- rhombohedral ordered ZnSe₀.₅S₀.₅ (R3m, no. 160), temperature: 300, mass of: S, mass: 9.0: Boltzmann equation in r2SCAN+rVV10, with S's mass set to 9 share of the lattice thermal conductivity that is tunnelling between modes at 300 K by the Boltzmann equation in r2SCAN, with one element's mass changed 0.51 %, share of the heat-carrying phonons' scattering that is by four-phonon collisions at 300 K by the Boltzmann equation in r2SCAN, with one element's mass changed 13.7 %, free path beyond which half of the heat is carried at 300 K by the Boltzmann equation in r2SCAN, with one element's mass changed 275.9 nm, lattice thermal conductivity along a at 300 K by the Boltzmann equation in r2SCAN, with one element's mass changed 19.65 W/(m K), lattice thermal conductivity along b at 300 K by the Boltzmann equation in r2SCAN, with one element's mass changed 19.65 W/(m K), lattice thermal conductivity along c at 300 K by the Boltzmann equation in r2SCAN, with one element's mass changed 17.41 W/(m K)
- hexagonal hafnium disilicide (P6₄22, no. 181): r2SCAN bulk modulus 144 GPa
- orthorhombic V₃GaC (Cmcm, no. 63): rSCAN (remark: doubtful: it includes the strain energy of another functional's geometry) energy of formation -0.51 eV/atom
- Ni3Ti-type TiPd₃, at 600 K: r2SCAN (remark: metallic, and in good metals electrons carry most of the heat; by r2SCAN, their part is 20 W/(m K) at 300 K; the lattice part leaves out scattering by electrons, so may be too high) lattice thermal conductivity 2.2 W/(m K), isotopically pure lattice thermal conductivity 2.2 W/(m K), lattice thermal conductivity in 100 nm grains 2.0 W/(m K), lattice thermal diffusivity 0.78 mm²/s, isochoric heat capacity 2.77 MJ/(m³ K), heat capacity weighted anharmonic linewidth percent of frequency 3.2